Simulation summary

According to r2SCAN+rVV10, glassy Al0.75Ti0.25Ox (remark: a learned potential made the glass) has a harmonic heat capacity (500 K) of 0.949 J/(g K) and a harmonic heat capacity (600 K) of 0.996 J/(g K).

According to r2SCAN+rVV10, glassy Sn0.52Ga0.27In0.11Zn0.1Ox (remark: a learned potential made the glass) has a harmonic heat capacity (500 K) of 0.475 J/(g K) and a harmonic heat capacity (600 K) of 0.491 J/(g K).

At the r2SCAN+rVV10 level, glassy Si0.51Ca0.31P0.18Ox (remark: a learned potential made the glass) shows a harmonic heat capacity (100 K) of 0.292 J/(g K), a harmonic heat capacity (150 K) of 0.439 J/(g K), a harmonic heat capacity (200 K) of 0.556 J/(g K), a harmonic heat capacity (250 K) of 0.651 J/(g K), a harmonic heat capacity (300 K) of 0.729 J/(g K) and a harmonic heat capacity (400 K) of 0.845 J/(g K).

According to r2SCAN+rVV10, glassy Ga0.51Si0.29W0.2Ox (remark: a learned potential made the glass) has a harmonic heat capacity (100 K) of 0.194 J/(g K), a harmonic heat capacity (150 K) of 0.283 J/(g K), a harmonic heat capacity (200 K) of 0.353 J/(g K), a harmonic heat capacity (250 K) of 0.408 J/(g K), a harmonic heat capacity (300 K) of 0.452 J/(g K) and a harmonic heat capacity (400 K) of 0.515 J/(g K).

At the r2SCAN+rVV10 level, glassy Ge–Te–Se (6 at.% Ge, 20 at.% Te and 74 at.% Se) (remark: a learned potential made the glass) shows a harmonic heat capacity (500 K) of 0.278 J/(g K) and a harmonic heat capacity (600 K) of 0.279 J/(g K).

At the r2SCAN+rVV10 level, amorphous Ge32Te60Se8 (remark: a learned potential made the glass) shows a harmonic heat capacity (500 K) of 0.232 J/(g K) and a harmonic heat capacity (600 K) of 0.233 J/(g K).

At the r2SCAN+rVV10 level, amorphous Ge37Sn13Te29Se21 (remark: a learned potential made the glass) shows a harmonic heat capacity (100 K) of 0.200 J/(g K), a harmonic heat capacity (150 K) of 0.229 J/(g K), a harmonic heat capacity (200 K) of 0.241 J/(g K), a harmonic heat capacity (250 K) of 0.248 J/(g K), a harmonic heat capacity (300 K) of 0.251 J/(g K) and a harmonic heat capacity (400 K) of 0.255 J/(g K).

According to r2SCAN+rVV10, glassy Si0.66Ba0.34Ox (remark: a learned potential made the glass) has a harmonic heat capacity (100 K) of 0.220 J/(g K), a harmonic heat capacity (150 K) of 0.308 J/(g K), a harmonic heat capacity (200 K) of 0.378 J/(g K), a harmonic heat capacity (250 K) of 0.435 J/(g K), a harmonic heat capacity (300 K) of 0.481 J/(g K) and a harmonic heat capacity (400 K) of 0.551 J/(g K).

According to r2SCAN+rVV10, glassy Ge–Te–Se (26 at.% Ge, 24 at.% Te and 50 at.% Se) (remark: a learned potential made the glass) has a harmonic heat capacity (500 K) of 0.275 J/(g K) and a harmonic heat capacity (600 K) of 0.277 J/(g K).

At the r2SCAN+rVV10 level, glassy Ge–Te–Se (13 at.% Ge, 25 at.% Te and 62 at.% Se) (remark: a learned potential made the glass) shows a harmonic heat capacity (100 K) of 0.204 J/(g K), a harmonic heat capacity (150 K) of 0.236 J/(g K), a harmonic heat capacity (200 K) of 0.251 J/(g K), a harmonic heat capacity (250 K) of 0.259 J/(g K), a harmonic heat capacity (300 K) of 0.264 J/(g K) and a harmonic heat capacity (400 K) of 0.269 J/(g K).

According to r2SCAN+rVV10, glassy GeSiLaOx (Ge:Si:La = 85:10:5) (remark: a learned potential made the glass) has a harmonic heat capacity (500 K) of 0.612 J/(g K) and a harmonic heat capacity (600 K) of 0.640 J/(g K).

At the r2SCAN+rVV10 level, amorphous Al89Ba11 oxynitride with 43% N (remark: a learned potential made the glass) shows a harmonic heat capacity (500 K) of 0.801 J/(g K) and a harmonic heat capacity (600 K) of 0.842 J/(g K).

According to r2SCAN+rVV10, glassy AlZrOx (Al:Zr = 92:8) (remark: a learned potential made the glass) has a harmonic heat capacity (100 K) of 0.206 J/(g K), a harmonic heat capacity (150 K) of 0.368 J/(g K), a harmonic heat capacity (200 K) of 0.513 J/(g K), a harmonic heat capacity (250 K) of 0.632 J/(g K), a harmonic heat capacity (300 K) of 0.726 J/(g K) and a harmonic heat capacity (400 K) of 0.855 J/(g K).

According to r2SCAN+rVV10, glassy Hf0.68Ta0.32Ox (remark: a learned potential made the glass) has a harmonic heat capacity (100 K) of 0.116 J/(g K), a harmonic heat capacity (150 K) of 0.172 J/(g K), a harmonic heat capacity (200 K) of 0.217 J/(g K), a harmonic heat capacity (250 K) of 0.250 J/(g K), a harmonic heat capacity (300 K) of 0.275 J/(g K) and a harmonic heat capacity (400 K) of 0.308 J/(g K).

At the r2SCAN+rVV10 level, glassy Al0.58Hf0.42Ox (remark: a learned potential made the glass) shows a harmonic heat capacity (100 K) of 0.138 J/(g K), a harmonic heat capacity (150 K) of 0.223 J/(g K), a harmonic heat capacity (200 K) of 0.296 J/(g K), a harmonic heat capacity (250 K) of 0.354 J/(g K), a harmonic heat capacity (300 K) of 0.399 J/(g K) and a harmonic heat capacity (400 K) of 0.458 J/(g K).

According to r2SCAN+rVV10, glassy silicon boron oxynitride (Si0.52B0.48O1.258N0.334) (remark: a learned potential made the glass) has a harmonic heat capacity (100 K) of 0.273 J/(g K), a harmonic heat capacity (150 K) of 0.427 J/(g K), a harmonic heat capacity (200 K) of 0.564 J/(g K), a harmonic heat capacity (250 K) of 0.684 J/(g K), a harmonic heat capacity (300 K) of 0.789 J/(g K) and a harmonic heat capacity (400 K) of 0.954 J/(g K).

According to r2SCAN+rVV10, glassy La0.46Hf0.4Sc0.14Ox (remark: a learned potential made the glass) has a harmonic heat capacity (100 K) of 0.147 J/(g K), a harmonic heat capacity (150 K) of 0.214 J/(g K), a harmonic heat capacity (200 K) of 0.262 J/(g K), a harmonic heat capacity (250 K) of 0.297 J/(g K), a harmonic heat capacity (300 K) of 0.321 J/(g K) and a harmonic heat capacity (400 K) of 0.350 J/(g K).

According to r2SCAN+rVV10, glassy Ge–Se–S (6 at.% Ge, 37 at.% Se and 57 at.% S) (remark: a learned potential made the glass) has a harmonic heat capacity (500 K) of 0.463 J/(g K) and a harmonic heat capacity (600 K) of 0.468 J/(g K).

At the r2SCAN+rVV10 level, glassy Ga0.36Sn0.24In0.2Zn0.2Ox (remark: a learned potential made the glass) shows a harmonic heat capacity (100 K) of 0.184 J/(g K), a harmonic heat capacity (150 K) of 0.270 J/(g K), a harmonic heat capacity (200 K) of 0.336 J/(g K), a harmonic heat capacity (250 K) of 0.386 J/(g K), a harmonic heat capacity (300 K) of 0.422 J/(g K) and a harmonic heat capacity (400 K) of 0.468 J/(g K).

According to r2SCAN+rVV10, glassy Zr0.5Bi0.37Ti0.13Ox (remark: a learned potential made the glass) has a harmonic heat capacity (500 K) of 0.403 J/(g K) and a harmonic heat capacity (600 K) of 0.414 J/(g K).

According to r2SCAN+rVV10, glassy In0.56Sn0.37Ge0.07Ox (remark: a learned potential made the glass) has a harmonic heat capacity (100 K) of 0.162 J/(g K), a harmonic heat capacity (150 K) of 0.238 J/(g K), a harmonic heat capacity (200 K) of 0.296 J/(g K), a harmonic heat capacity (250 K) of 0.340 J/(g K), a harmonic heat capacity (300 K) of 0.371 J/(g K) and a harmonic heat capacity (400 K) of 0.411 J/(g K).